| compound | space group | functional | unit cell volume (Z = 1) [Å³] |
|---|---|---|---|
| RuVF6 | #2 | r2SCAN+U | 98.72 |